Simulation summary

Q: What does DFT-HSE06 give for neutral oxygen at an interstitial site in Ti$_5$TaC$_5$ in No. 2 (33-atom cell)?
A: The density of electronic states g(E) within roughly 0.4 eV on either side of the Fermi level is 0.247 states/eV per atom.

Q: What does optPBE-vdW give for Zr3TiV2C6 in P3m1 (on the lattice of Ta3TiV2C6)?
A: The density of electronic states g(E) within roughly 0.4 eV on either side of the Fermi level is 0.343 states/eV per atom.

Q: What does rev-vdW-DF2 give for S substituting for C (next to 6 V) in NbVC in P3m1 (1 in 12)?
A: The density of electronic states g(E) within roughly 0.4 eV on either side of the Fermi level is 0.623 states/eV per atom.

Q: What does DFT-r2SCAN give for a zirconium atom occupying a scandium lattice site in Sc$_2$IrCu in No. 225 (1 in 16)?
A: The density of electronic states g(E) within roughly 0.4 eV on either side of the Fermi level is 0.560 states/eV per atom.

Q: What does DFT-r2SCAN give for Nb3Al3Si2C4 in P-3m1?
A: The density of electronic states g(E) within roughly 0.4 eV on either side of the Fermi level is 0.303 states/eV per atom.

Q: What does DFT-r2SCAN give for TiCo$_2$P$_2$ in No. 164 (remark: doubtful: the average over energy may be far from the value at the Fermi level itself, and can even change the other way)?
A: The density of electronic states g(E) within roughly 0.4 eV on either side of the Fermi level is 0.683 states/eV per atom.

Task: estimate the DFT-r2SCAN result for Ba$_3$Ni$_2$O$_6$ in No. 139 (-2.4% biaxial strain in the (100) plane, other dimensions held).
Answer: density of electronic states g(E) within roughly 0.4 eV on either side of the Fermi level 0.482 states/eV per atom, spin polarization near E$_F$ 30.54 %, largest atomic spin magnetic moment 0.919 μ_B and average in-plane stress (tensile positive) -6.480 GPa

Q: What does DFT (LDA) give for HfTiRhAu3 in P4mm, no. 99 (1 + 1 superlattice)?
A: The density of electronic states g(E) within roughly 0.4 eV on either side of the Fermi level is 0.618 states/eV per atom.

Task: estimate the DFT-HSE06 result for Ti$_3$ZrRu$_4$ in No. 12.
Answer: density of electronic states g(E) within roughly 0.4 eV on either side of the Fermi level 0.183 states/eV per atom

Q: What does vdW-DF-cx give for La$_3$IrO$_7$ in No. 63?
A: The density of electronic states g(E) within roughly 0.4 eV on either side of the Fermi level is 0.433 states/eV per atom, the spin polarization near E$_F$ is -29.94 % and the largest atomic spin magnetic moment is 0.930 μ_B.

Task: estimate the BEEF-vdW result for A15 Ti$_3$Au.
Answer: density of electronic states g(E) within roughly 0.4 eV on either side of the Fermi level 1.186 states/eV per atom

Task: estimate the DFT-HSE06 result for HfMo$_2$VN$_4$ in No. 8 (remark: doubtful: the cells may differ in a second way, such as a distortion that only some of them made, so their differences needn't come from the stated change).
Answer: density of electronic states g(E) within roughly 0.4 eV on either side of the Fermi level 0.228 states/eV per atom

Task: estimate the LDA (VWN) result for Mn$_3$Co$_2$Pt$_3$Ni$_4$ in No. 10 (+2.25% shear strain between [100] and [010]).
Answer: density of electronic states g(E) within roughly 0.4 eV on either side of the Fermi level 1.323 states/eV per atom, spin polarization near E$_F$ 11.69 % and largest atomic spin magnetic moment 3.036 μ_B

Task: estimate the HSEsol result for Pt3Au6ZnHg2 in Cmm2 (-1% biaxial strain in the (100) plane).
Answer: density of electronic states g(E) within roughly 0.4 eV on either side of the Fermi level 0.244 states/eV per atom and average in-plane stress (tensile positive) -1.313 GPa

Task: estimate the r2SCAN+SOC result for a neutral aluminum-on-scandium antisite defect in Sc$_2$Ga$_2$Al in No. 127 (30-atom cell).
Answer: density of electronic states g(E) within roughly 0.4 eV on either side of the Fermi level 0.439 states/eV per atom

Q: What does DFT-PBEsol give for a sulfur atom occupying a carbon lattice site in delta-WC (1 in 18)?
A: The density of electronic states g(E) within roughly 0.4 eV on either side of the Fermi level is 0.123 states/eV per atom.

Q: What does WC give for Pt$_7$Cu in No. 225?
A: The density of electronic states g(E) within roughly 0.4 eV on either side of the Fermi level is 1.185 states/eV per atom.

Q: What does r2SCAN+rVV10 give for TaPt$_3$Se$_8$ in No. 12?
A: The density of electronic states g(E) within roughly 0.4 eV on either side of the Fermi level is 0.262 states/eV per atom.

Task: estimate the DFT (LDA) result for Mg$_2$Sc$_2$Cu in No. 139.
Answer: density of electronic states g(E) within roughly 0.4 eV on either side of the Fermi level 0.978 states/eV per atom

Task: estimate the DFT-r2SCAN result for TaTi in No. 221 (1 + 1 superlattice).
Answer: density of electronic states g(E) within roughly 0.4 eV on either side of the Fermi level 1.741 states/eV per atom

Task: estimate the DFT-HSE06 result for Y3Ag2Al7 in R-3m.
Answer: density of electronic states g(E) within roughly 0.4 eV on either side of the Fermi level 0.293 states/eV per atom

Task: estimate the DFT-PBEsol result for PuRu$_2$Si$_2$ in No. 69 (+3.6% biaxial strain in the (001) plane) (remark: not the ground state).
Answer: density of electronic states g(E) within roughly 0.4 eV on either side of the Fermi level 1.760 states/eV per atom, largest atomic spin magnetic moment 4.914 μ_B, E$_{strain}$ 36.15 meV atom⁻¹ and average in-plane stress (tensile positive) 9.819 GPa

Task: estimate the mBEEF result for an indium atom occupying an iridium lattice site in Sc$_2$IrAg in No. 123 (1 in 8).
Answer: density of electronic states g(E) within roughly 0.4 eV on either side of the Fermi level 0.588 states/eV per atom

Task: estimate the DFT-r2SCAN result for Mo$_3$GaC$_2$ in No. 194 (on the lattice of V3GaC2).
Answer: density of electronic states g(E) within roughly 0.4 eV on either side of the Fermi level 0.610 states/eV per atom

Q: What does DFT-PBEsol give for Nb$_2$Mn$_3$Pt in No. 194?
A: The density of electronic states g(E) within roughly 0.4 eV on either side of the Fermi level is 1.008 states/eV per atom, the Hill shear modulus is 114.0 GPa, the E$_{Hill}$ is 299.9 GPa, the C$_{11}$ is 434.9 GPa, the C$_{12}$ is 179.3 GPa and the C$_{13}$ is 197.3 GPa.

Q: What does HISS give for Ge substituting for Si (5-fold site) in Mg5Si3 in Fmmm (1 in 12)?
A: The density of electronic states g(E) within roughly 0.4 eV on either side of the Fermi level is 0.216 states/eV per atom.

Task: estimate the rev-vdW-DF2 result for C49 ZrSi$_2$.
Answer: density of electronic states g(E) within roughly 0.4 eV on either side of the Fermi level 0.281 states/eV per atom

Q: What does DFT-HSE06 give for Mg$_2$Pt$_3$Ga$_2$ in No. 166?
A: The density of electronic states g(E) within roughly 0.4 eV on either side of the Fermi level is 0.191 states/eV per atom.

Q: What does OFR2 give for NbSnPtS$_6$ in No. 156?
A: The density of electronic states g(E) within roughly 0.4 eV on either side of the Fermi level is 0.226 states/eV per atom.

Q: What does r2SCAN+rVV10 give for Fe$_2$Pt$_3$Ni$_3$ in No. 22?
A: The density of electronic states g(E) within roughly 0.4 eV on either side of the Fermi level is 0.628 states/eV per atom, the spin polarization near E$_F$ is -57.12 % and the largest atomic spin magnetic moment is 3.412 μ_B.

Q: What does mBEEF give for TiNi$_2$Pt$_2$ in No. 10 (1 + 1 superlattice)?
A: The density of electronic states g(E) within roughly 0.4 eV on either side of the Fermi level is 0.782 states/eV per atom, the spin polarization near E$_F$ is -28.17 % and the largest atomic spin magnetic moment is 1.082 μ_B.

Task: estimate the v2-sregTM result for UPTe in No. 139.
Answer: density of electronic states g(E) within roughly 0.4 eV on either side of the Fermi level 1.232 states/eV per atom, spin polarization near E$_F$ 67.94 % and largest atomic spin magnetic moment 1.793 μ_B
In the lab, it shows an ordered moment of 1.4 μB (UGeTe type, for U).